{"compound": "Eu4SSe2Te", "space_group": "Cmmm", "method": "SevenNet-l3i5 (machine-learned potential)", "unit cell volume (16 atoms) [Å³]": 471.6}
{"compound": "rock-salt SnTe", "space_group": "Fm-3m", "method": "r2SCAN+rVV10", "conventional cell volume [Å³]": 253.4, "number of formula units Z": 4, "volume per atom [Å³]": 31.67}
{"compound": "ordered Sn0.25Ge0.25Si0.5O2", "space_group": "Immm, #71", "method": "B3LYP", "unit cell volume [Å³]": 226.1, "number of atoms in the cell": 24}
{"compound": "Pt5Al", "space_group": "P-62m, #189", "method": "optB86b-vdW", "cell volume V [Å³]": 90.99, "number of atoms in the cell": 6}
{"compound": "Li6CdCl8", "space_group": "Fm-3m, #225", "method": "LDA", "volume of the conventional unit cell [Å³]": 1018, "number of formula units Z": 4, "volume per atom [Å³]": 16.97}
{"compound": "KBa3Ge4", "space_group": "Pmm2", "method": "r2SCAN", "volume of the conventional unit cell [Å³]": 262.7, "number of formula units Z": 1}
{"compound": "SrZnCdGeSi", "space_group": "C2, #5", "method": "PET-OMAD-S (machine-learned potential)", "unit-cell volume [Å³]": 208.4, "number of atoms in the cell": 10, "volume per atom [Å³]": 20.84}
{"compound": "ordered Hf0.5Zr0.25Ti0.25O2", "space_group": "Imm2, #44", "method": "PBEsol", "volume of the unit cell [Å³]": 286.5, "number of atoms in the cell": 24}
{"compound": "NiRhAl2", "space_group": "Fm-3m", "method": "HSE12s", "unit-cell volume [Å³]": 199.2, "number of formula units Z": 4, "volume per atom [Å³]": 12.45}
{"compound": "Li2CdSiSe2Te2", "space_group": "Fmm2", "method": "r2SCAN", "cell volume [Å³]": 867.4, "number of formula units Z": 4}
{"compound": "CoGe2", "space_group": "Fm-3m, #225", "method": "SOGGA11", "volume of the unit cell [Å³]": 185.4, "number of formula units Z": 4}
{"compound": "Ba2PtCu", "space_group": "R3m, #160", "method": "r2SCAN", "unit-cell volume (hexagonal axes) [Å³]": 443.7, "number of formula units Z": 3}